Simulation summary

formula  symmetry  theory  result
Li2Ca4ZnCd  R-3m  PET-MAD-S 1.6 (machine-learned potential)  volume of the conventional unit cell (hexagonal axes, 24 atoms) 662.9 Å³
TiHf3P4  P3m1  TM  volume of the conventional unit cell 135.9 Å³; number of formula units Z 1
Ta2Nb2CN  P-3m1  HSE06  volume of the conventional unit cell (Z = 1) 81.45 Å³
TaW2Mo13  P4/mmm  r2SCAN+SOC  volume of the conventional unit cell 252.6 Å³; number of formula units Z 1
B2 GaNi  -  r2SCAN+rVV10  volume of the conventional unit cell (Z = 1) 23.60 Å³
Au5Ag3  Amm2  HSE06  volume of the conventional unit cell (16 atoms) 281.7 Å³
tetragonal sodium metaniobate  P4/mbm  SevenNet-0 (machine-learned potential)  volume of the conventional unit cell (10 atoms) 124.6 Å³
NASICON-type TlTi2P3O12  -  r2SCAN+rVV10  volume of the conventional unit cell (hexagonal axes, Z = 6) 1413 Å³; volume per atom 13.08 Å³
Ga5P6H3  P1  r2SCAN  volume of the conventional unit cell 250.5 Å³; number of atoms in the cell 14; volume per atom 17.89 Å³
ScAlO3 (scandium orthoaluminate)  R3m  vdW-DF2  volume of the conventional unit cell (hexagonal axes, Z = 3) 166.5 Å³
TaRh  P21/m  PBEsol  volume of the conventional unit cell (Z = 2) 62.16 Å³
alpha-quartz SiO2  P3221  r2SCAN+D4  volume of the conventional unit cell 111.8 Å³; number of atoms in the cell 9
hcp Pd  P63/mmc  rev-vdW-DF2  volume of the conventional unit cell (2 atoms) 30.42 Å³
Ir2Y3Ge3  Cmcm  r2SCAN  volume of the conventional unit cell (Z = 4) 643.8 Å³; volume per atom 20.12 Å³
Co4Pd  R-3m  SevenNet-l3i5 (machine-learned potential)  volume of the conventional unit cell (hexagonal axes) 180.5 Å³; number of atoms in the cell 15; volume per atom 12.03 Å³
Ge2AsSe2  R3m  r2SCAN+rVV10  volume of the conventional unit cell (hexagonal axes, Z = 6) 689.7 Å³; volume per atom 22.99 Å³
HgTe  F-43m  LAK  volume of the conventional unit cell (Z = 4) 303.8 Å³
ordered In0.2Ga0.4Al0.4P  Cm  PBEsol  volume of the conventional unit cell 424.0 Å³; number of atoms in the cell 20
AgIn2AsSe2  I-4m2  PET-OMAD-S (machine-learned potential)  volume of the conventional unit cell (Z = 2) 331.8 Å³; volume per atom 27.65 Å³
rock-salt ytterbium(II) sulfide  Fm-3m  PBE  volume of the conventional unit cell (8 atoms) 173.9 Å³; volume per atom 21.73 Å³
ordered Hg0.5Mg0.5Se0.25Te0.75  P3m1  r2SCAN  volume of the conventional unit cell (8 atoms) 265.3 Å³; volume per atom 33.17 Å³
Ca2GeSiN4  I-4  r2SCAN  volume of the conventional unit cell 200.6 Å³; number of formula units Z 2; volume per atom 12.54 Å³
Cu5ZrSb  P4/mmm  r2SCAN  volume of the conventional unit cell 112.8 Å³; number of formula units Z 1; volume per atom 16.12 Å³
HfLaKO4  P4/nmm  MACE-MPA-0 (machine-learned potential)  volume of the conventional unit cell (14 atoms) 226.3 Å³
wurtzite-derived zinc antimony nitride  Cmc2_1  HSE06+D3  volume of the conventional unit cell 301.7 Å³; number of formula units Z 4; volume per atom 12.57 Å³
Am6PuO12  R-3  r2SCAN  volume of the conventional unit cell (hexagonal axes) 855.6 Å³; number of atoms in the cell 57; volume per atom 15.01 Å³
MgAl2O4  R3m  r2SCAN  volume of the conventional unit cell (hexagonal axes) 1584 Å³; number of formula units Z 24; volume per atom 9.429 Å³
CdHgZn2Se4  P3m1  HSE06  volume of the conventional unit cell 209.1 Å³; number of formula units Z 1
SrHgS2  R-3m  r2SCAN+rVV10  volume of the conventional unit cell (hexagonal axes, Z = 3) 397.9 Å³
Al20Cr2Pr  Fd-3m  r2SCAN  volume of the conventional unit cell (184 atoms) 2997 Å³
Be4RuCo3  Fmm2  r2SCAN  volume of the conventional unit cell (32 atoms) 300.8 Å³
OsSb2 (osmium diantimonide)  Pnnm  optB88-vdW  volume of the conventional unit cell 136.6 Å³; number of formula units Z 2